Computed values

| Formula | Symmetry | Theory | Result |
|---|---|---|---|
| Cu2Cr2O7 | C2/c | r²SCAN+U | conventional cell volume (44 atoms) 568.9 Å³ |
| trigonal BaPdSbO6 | P312 | MACE-MPA-0 (machine-learned potential) | conventional cell volume 146.1 Å³; number of formula units Z 1; volume per atom 16.23 Å³ |
| rhombohedral GaSiAsO5 | R3 | r²SCAN+rVV10 | conventional cell volume (hexagonal axes) 652.8 Å³; number of atoms in the cell 48 |
| cubic Fr2BiCuBr6 | Fm-3m | r²SCAN+rVV10 | conventional cell volume (Z = 4) 1330 Å³ |
| monoclinic CdMn2ZnTe4 | Cm | MACE-MPA-0 (machine-learned potential) | conventional cell volume 530.0 Å³; number of formula units Z 2 |
| cubic Mg2AgAl | Fm-3m | r²SCAN | conventional cell volume (Z = 4) 296.3 Å³ |
| InAl2AsBi2 | P3m1 | MS1 | conventional cell volume 185.8 Å³; number of formula units Z 1 |
| NaAgXeO2 | P-1 | r²SCAN | conventional cell volume 124.8 Å³; number of atoms in the cell 5; volume per atom 24.97 Å³ |
| rhombohedral Zr13C8Se8 | R-3m | r²SCAN | conventional cell volume (hexagonal axes) 1528 Å³; number of formula units Z 3 |
| RhCu3Al4 | P4/mmm | r²SCAN | conventional cell volume 104.1 Å³; number of atoms in the cell 8 |
| monoclinic lithium niobate | C2/c | GGA-PBE | conventional cell volume 480.4 Å³; number of formula units Z 8 |
| α-Zn2V2O7 | C2/c | r²SCAN+rVV10 | conventional cell volume 564.8 Å³; number of formula units Z 4; volume per atom 12.84 Å³ |
| rhombohedral TiCrC2 | R-3m | r²SCAN | conventional cell volume (hexagonal axes) 113.2 Å³; number of atoms in the cell 12; volume per atom 9.430 Å³ |
| zinc-blende CuCl | F-43m | r²SCAN+rVV10 | conventional cell volume 151.5 Å³; number of formula units Z 4; volume per atom 18.93 Å³ |
| tetragonal Ru2IrSi3 | P4/mmm | PET-OMAD-S (machine-learned potential) | conventional cell volume (6 atoms) 75.45 Å³ |
| MoWGe4 | Cmmm | vdW-DF3-opt1 | conventional cell volume 180.3 Å³; number of formula units Z 2 |
| trigonal YSc2C2 | P-3m1 | DFT-LDA | conventional cell volume (5 atoms) 85.43 Å³; volume per atom 17.09 Å³ |
| rock-salt tin selenide | - | DFT-LDA | conventional cell volume (8 atoms) 211.9 Å³; volume per atom 26.49 Å³ |
| rhombohedral CaNbP2 | R-3m | r²SCAN+SOC | conventional cell volume (hexagonal axes) 232.4 Å³; number of atoms in the cell 12 |
| trigonal Ag2Sc2HfS6 | P-31m | r²SCAN | conventional cell volume 225.5 Å³; number of atoms in the cell 11 |
| monoclinic Ag7CdIn4 | C2/m | r²SCAN | conventional cell volume (Z = 2) 480.0 Å³; volume per atom 20.00 Å³ |
| orthorhombic Pt2Ge3SeTe4 | Imm2 | PET-OMat-S (machine-learned potential) | conventional cell volume 473.0 Å³; number of formula units Z 2 |
| BaPdO3 | Pm-3m | MACE-MPA-0 (machine-learned potential) | conventional cell volume (5 atoms) 70.02 Å³ |
| chalcopyrite copper aluminum disulfide | - | HSE06+D3 | conventional cell volume 287.0 Å³; number of formula units Z 4; volume per atom 17.94 Å³ |
| Ba3TiS4O | R3m | MACE-MPA-0 (machine-learned potential) | conventional cell volume (hexagonal axes) 812.4 Å³; number of atoms in the cell 27 |
| orthorhombic Rb2CuVS4 | Fddd | r²SCANh | conventional cell volume 1720 Å³; number of formula units Z 8 |
| trigonal Ge6SiC | P3m1 | GGA-PBEsol | conventional cell volume (8 atoms) 157.2 Å³ |
| tetragonal In4PSb3 | I-42m | r²SCAN | conventional cell volume (16 atoms) 521.1 Å³; volume per atom 32.57 Å³ |
| cubic MgCuSn | F-43m | r²SCAN | conventional cell volume 235.8 Å³; number of atoms in the cell 12 |
| LaPbAlTiO6 | F-43m | DFT-LDA | conventional cell volume 442.6 Å³; number of atoms in the cell 40; volume per atom 11.07 Å³ |
| monoclinic GdCuAl4Ge2 | C2/m | r²SCAN | conventional cell volume 302.5 Å³; number of atoms in the cell 16; volume per atom 18.90 Å³ |
| monoclinic AuGaS2 | Pc | r²SCAN | conventional cell volume (8 atoms) 177.4 Å³ |